DFT results

We ran rVV10 on Ge2SeTe (R3m) and found that its computed E_gap is 0.40 eV.

When Ba3Fe2RhO9 (P63mc) is calculated with r2SCAN+U, the Ba RMS displacement per axis at 0 K is 0.036 Å, the Fe RMS displacement per axis at 0 K is 0.039 Å, the Rh RMS displacement per axis at 0 K is 0.031 Å and the O RMS displacement per axis at 0 K is 0.060 Å.

We ran PET-OMat-S (machine-learned potential) on Au3Ag6Sn2Bi (P3m1) and found that its heat of formation is 0.00 eV/atom.

We ran r2SCAN+rVV10 and r2SCAN on SrAg2TeSe (P3m1) and found that its C11 is 77.4 GPa, its C12 is 39.3 GPa, its C13 is 36.5 GPa, its C33 is 76.3 GPa, its C44 is 5.0 GPa and its C14 is 0.4 GPa.

When the (100) surface of AuSbSe (Pca21) is calculated with r2SCAN+D4, the surface energy per unit area is 0.19 J/m^2.

We ran r²SCAN on Au10ZnIn6 (C2/m) and found that its ρλ along the worst axis is 20.1 ×10⁻¹⁶ Ω m².

When Y2Te (Pnma) is calculated with r2SCAN+rVV10, the Vzz at the Te nucleus is -6.74 ×10²¹ V/m² and the ηQ(Te) is 0.21.

When CsGeB3O7 (Pna21) (r²SCAN-relaxed geometry) is calculated with PBE0, the computed Eg (direct) is 7.48 eV. When CsGeB3O7 (Pna21) is measured, the band gap is 5.76 eV.